{"formula": "film of SrPd5(10-10) (P6/mmm) on Si3Ge(210) (P-4m2) [diamond structure (310)]", "xc": "r2SCAN+rVV10", "shortest film–substrate distance [Å]": 2.28, "interface dipole [eV]": 0.334}
{"formula": "MgSrNF", "sg": "No. 160", "xc": "DFT (PBEsol)", "lowest zone-centre optic mode frequency (negative when imaginary) [cm⁻¹]": 145.6}
{"formula": "Bi3O3S", "sg": "No. 148", "xc": "HSE06 with spin–orbit coupling", "intrinsic electrical conductivity in the a direction divided by the relaxation time at room temperature [×10¹⁸ per Ω m s]": 52, "intrinsic electrical conductivity in the a direction divided by the relaxation time at 600 K [×10¹⁸ per Ω m s]": 58, "intrinsic electrical conductivity in the a direction divided by the relaxation time at 900 K [×10¹⁸ per Ω m s]": 62, "σ_cc/τ at zero doping and T = 300 K [×10¹⁸ per Ω m s]": 36, "σ_cc/τ at zero doping and T = 600 K [×10¹⁸ per Ω m s]": 42, "σ_cc/τ at zero doping and T = 900 K [×10¹⁸ per Ω m s]": 46}
{"formula": "La3Ag4Sn2Ge2", "sg": "No. 71", "xc": "r2SCAN meta-GGA", "CIELAB lightness": 75, "CIELAB red-green coordinate a*": 1, "b* (CIELAB color)": -2, "chroma (C*_ab)": 2}